First-principles data

With DFT (PBE), we obtain for PbAu3Rb3Sb (R3m) a total magnetic moment of 0.00 μB/formula unit.

With DFT (r2SCAN), we obtain for SnCaLi2 (Fm-3m) a total spin moment of 0.00 μB/formula unit.

With r2SCAN+rVV10, we obtain for Bi2AgKTe4 (R-3m) a total magnetic moment of 0.00 μB/formula unit.

Calculations on In4HgMgSe8 (Pm) with r2SCAN+rVV10 yield a total spin moment of 0.00 μB per formula unit.

With rMGGAC, we obtain for FeRbSe2 (C2/c) a magnetic moment of 0.00 μB per formula unit.

Calculations on Zn2Pt2Co2ZrHf (P-4m2) with DFT (r2SCAN) (remark: another spin order may be lower) yield a M_tot per f.u. of 2.06 μ_B.

Calculations on MoLaO4 (I4_1/amd) with DFT (PBEsol) (remark: another spin order may be lower) yield a total magnetic moment of 0.96 μB/formula unit.

Calculations on Al10Si2O19 (Pm) with DFT (r2SCAN) yield a magnetic moment of 0.00 μB/formula unit.

With HLE17, we obtain for Co8Ru (I4/mmm) (remark: another spin order may be lower) a net moment of 15.71 μB/formula unit.

With DFT (r2SCAN), we obtain for TiHf2WO8 (C222) (remark: another spin order may be lower) a total spin moment of 1.97 μB per formula unit.

With DFT (r2SCAN), we obtain for La2NiOsO6 (P21/c) a magnetic moment per formula unit of 0.00 μB.

With HSE06+D3, we obtain for PtNa2S2 (Cmc2_1) a magnetic moment of 0.00 μB/formula unit.

Calculations on RhMnTe (F-43m) with r2SCAN+rVV10 yield a magnetic moment per formula unit of 4.09 μB.

Calculations on TlCr8O13 (R-3) with PBE+U (remark: another spin order may be lower) yield a total spin moment per formula unit of 22.99 μB.

Calculations on gamma′-Ni3Al (Pm-3m) with PBE0 yield a M_tot per f.u. of 1.2 μ_B.

With DFT (r2SCAN), we obtain for YF3 (P-3c1) a magnetic moment of 0.00 μB per formula unit.